| crystal | space group | case | method | remark | result |
|---|---|---|---|---|---|
| a-Ge0.29As0.16S0.55 | - | - | r²SCAN+rVV10 | a learned potential made the glass | material density 3.219 g/cm^3; Young's modulus E 22.554 GPa; ⟨CN⟩ 2.700; average bond length d_avg 2.291 Å; formation energy E_f -0.188 eV atom⁻¹ |
| NiRuF5 | C2/c, #15 | - | r²SCAN+U | - | D_calc 4.41 g/cm^3 |
| MnAlCr4S8 | F-43m | - | r2SCAN meta-GGA | - | D(EF) 0.35 per eV per atom |
| Ta4CO3 | Pm-3m | - | DFT (PBEsol) | - | atomic volume 10.9 Å^3/atom |
| Bi2Sb4S3Te6 | Cm, #8 | 2D sheet, number of layers: 2 | rVV10 | - | cleavage energy Ecl 0.41 J m-2 |
| Mg2Pt4In3 | Cmce, #64 | - | r2SCAN meta-GGA | - | real part of the dielectric function at 633 nm -8.9; optical dielectric constant (imaginary part, 633 nm) 14 |
| Mg6PtIn2 | P-62m, #189 | - | r2SCAN meta-GGA | - | reflectivity for light of wavelength 450 nm 74 %; reflectivity for light of wavelength 550 nm 75 %; reflectivity for light of wavelength 633 nm 77 %; reflectivity for light of wavelength 650 nm 77 % |
| 4H-SiC | P63mc | Ta on C's site, site 2a at 0 0 0.19 | r²SCAN with HSE06 band edges | - | (+/0) charge transition level above the VBM 2.36 eV; (+/0) charge transition level below the CBM 0.78 eV |
| MgO(100) [Fm-3m]/Cu2ZnSiS4(010) [Pmn21] stack | - | - | r²SCAN+rVV10 with HSE06 band edges | - | valence band step from the substrate to the film -0.72 eV; conduction band step from the substrate to the film 3.27 eV |
| Ba2Pd3ZnSn4 | P-4m2, #115 | - | r2SCAN meta-GGA | - | nearest-neighbour Pd–Sn distance 2.73 Å; nearest-neighbour Zn–Sn distance 2.75 Å; nearest-neighbour Ba–Sn distance 3.59 Å |
| CaMgIn4S8 | R3m | electrons | HSE06 + spin-orbit coupling | - | thermopower at 300 K for a doping level of 1e+18 cm⁻³ -252 uV/K; thermopower at 300 K for a doping level of 1e+19 cm⁻³ -93 uV/K; thermopower at 300 K for a doping level of 1e+20 cm⁻³ -24 uV/K |
| Li2CoFeO4 | C2/c, #15 | - | r²SCAN+U | - | average QTAIM atomic volume of Li 3.0 Å³; average QTAIM atomic volume of Co 7.6 Å³; average QTAIM atomic volume of Fe 7.4 Å³; average QTAIM atomic volume of O 12.8 Å³ |